| Compound | Functional | Remark | Result |
|---|---|---|---|
| 46Al2O3-23.4HfO2-23.4ZrO2-7.3SiO2 glass (mol%) | r2SCAN with HSE06's shift | a learned potential made the glass | calculated Tauc optical gap 5.677 eV; refractive index at a wavelength of 633 nm 1.837 |
| 63HfO2-19.9Al2O3-17.1Ta2O5 glass (mol%) | r2SCAN with HSE06's shift | a learned potential made the glass | calculated Tauc optical gap 5.004 eV; refractive index at a wavelength of 633 nm 2.015 |
| Si0.68Al0.18Ca0.14O1.18N0.393 glass | r2SCAN with HSE06's shift | a learned potential made the glass | calculated Tauc optical gap 5.847 eV; refractive index at a wavelength of 633 nm 1.689 |
| Hf0.57Al0.43O1.233N0.368 glass | r2SCAN with HSE06's shift | a learned potential made the glass | calculated Tauc optical gap 4.021 eV; refractive index at a wavelength of 633 nm 2.085 |
| 86.9Ta2O5-13.1WO3 glass (mol%) | r2SCAN with HSE06's shift | a learned potential made the glass | calculated Tauc optical gap 4.433 eV; refractive index at a wavelength of 633 nm 2.100 |
| 75.4Nb2O5-14GeO2-10.5TiO2 glass (mol%) | r2SCAN with HSE06's shift | a learned potential made the glass | calculated Tauc optical gap 4.078 eV |
| 60.3HfO2-28.6SiO2-5.8Al2O3-5.3ZrO2 glass (mol%) | r2SCAN with HSE06's shift | a learned potential made the glass | calculated Tauc optical gap 5.742 eV; refractive index at a wavelength of 633 nm 1.886 |
| Ag10Se90 glass | r2SCAN with HSE06's shift | a learned potential made the glass; this method failed a lab check: Tauc gap, between like materials | calculated Tauc optical gap 0.998 eV |
| 69TiO2-14.9Nb2O5-16.1HfO2 glass (mol%) | r2SCAN with HSE06's shift | a learned potential made the glass | calculated Tauc optical gap 4.044 eV; refractive index at a wavelength of 633 nm 2.329 |
| 43.5HfO2-33.7TiO2-8.7Y2O3-14.1SiO2 glass (mol%) | r2SCAN with HSE06's shift | a learned potential made the glass | calculated Tauc optical gap 4.31 eV; refractive index at a wavelength of 633 nm 2.094 |
| As32Sn7Te61 glass | r2SCAN with HSE06's shift | a learned potential made the glass; this method failed a lab check: Tauc gap, between like materials | calculated Tauc optical gap 0.518 eV |
| As30Sb15Ga5Se50 glass | r2SCAN with HSE06's shift | a learned potential made the glass; this method failed a lab check: Tauc gap, between like materials | calculated Tauc optical gap 1.326 eV |
| amorphous Hf64Ta20Si16 oxide | r2SCAN with HSE06's shift | a learned potential made the glass | calculated Tauc optical gap 5.07 eV; refractive index at a wavelength of 633 nm 1.994 |
| Si19Ge16Se65 glass | r2SCAN with HSE06's shift | a learned potential made the glass; this method failed a lab check: Tauc gap, between like materials | calculated Tauc optical gap 1.911 eV |
| amorphous Ge35Si26Se39 | r2SCAN with HSE06's shift | a learned potential made the glass; this method failed a lab check: Tauc gap, between like materials | calculated Tauc optical gap 0.913 eV |
| Ge20Te52S28 glass | r2SCAN with HSE06's shift | a learned potential made the glass; this method failed a lab check: Tauc gap, between like materials | calculated Tauc optical gap 0.892 eV |
| Hf0.62Al0.38O0.905N0.603 glass | r2SCAN with HSE06's shift | a learned potential made the glass | calculated Tauc optical gap 3.578 eV; refractive index at a wavelength of 633 nm 2.242 |
| 84.4SnO2-9.8Ga2O3-5.8In2O3 glass (mol%) | r2SCAN with HSE06's shift | a learned potential made the glass | calculated Tauc optical gap 2.324 eV; refractive index at a wavelength of 633 nm 2.047 |
| amorphous Ge47As15Te38 | r2SCAN with HSE06's shift | a learned potential made the glass; this method failed a lab check: Tauc gap, between like materials | calculated Tauc optical gap 0.305 eV |
| 53.4HfO2-33TiO2-13.6Lu2O3 glass (mol%) | r2SCAN with HSE06's shift | a learned potential made the glass | calculated Tauc optical gap 4.41 eV; refractive index at a wavelength of 633 nm 2.156 |
| amorphous Sb49Ge13Se38 | r2SCAN with HSE06's shift | a learned potential made the glass; this method failed a lab check: Tauc gap, between like materials | calculated Tauc optical gap 0.503 eV |
| 24.2Ta2O5-39.8ZrO2-36HfO2 glass (mol%) | r2SCAN with HSE06's shift | a learned potential made the glass | calculated Tauc optical gap 4.900 eV; refractive index at a wavelength of 633 nm 2.130 |
| amorphous Hf91Sc9 oxynitride with 7% N | r2SCAN with HSE06's shift | a learned potential made the glass | calculated Tauc optical gap 4.568 eV; refractive index at a wavelength of 633 nm 2.151 |
| Ge10Sb8Te82 glass | r2SCAN with HSE06's shift | a learned potential made the glass; this method failed a lab check: Tauc gap, between like materials | calculated Tauc optical gap 0.526 eV |
| amorphous Ta65Ga35 oxide | r2SCAN with HSE06's shift | a learned potential made the glass | calculated Tauc optical gap 4.847 eV; refractive index at a wavelength of 633 nm 1.962 |
| Ge49Ga19Se32 glass | r2SCAN with HSE06's shift | a learned potential made the glass; this method failed a lab check: Tauc gap, between like materials | calculated Tauc optical gap 0.707 eV |
| amorphous Si65Al18Ti17 oxide | r2SCAN with HSE06's shift | a learned potential made the glass | calculated Tauc optical gap 4.857 eV; refractive index at a wavelength of 633 nm 1.622 |
| amorphous Ti54Hf46 oxide | r2SCAN with HSE06's shift | a learned potential made the glass | calculated Tauc optical gap 4.250 eV; refractive index at a wavelength of 633 nm 2.271 |
| amorphous Ta51Ba25Si17Zr7 oxide | r2SCAN with HSE06's shift | a learned potential made the glass | calculated Tauc optical gap 5.036 eV; refractive index at a wavelength of 633 nm 1.917 |
| As17Se83 glass | r2SCAN with HSE06's shift | a learned potential made the glass; this method failed a lab check: Tauc gap, between like materials | calculated Tauc optical gap 1.509 eV |
| 57SnO2-26ZnO-17GeO2 glass (mol%) | r2SCAN with HSE06's shift | a learned potential made the glass | calculated Tauc optical gap 2.416 eV; refractive index at a wavelength of 633 nm 2.018 |
| Al0.38La0.34Hf0.28O1.428N0.141 glass | r2SCAN with HSE06's shift | a learned potential made the glass | calculated Tauc optical gap 4.658 eV; refractive index at a wavelength of 633 nm 1.988 |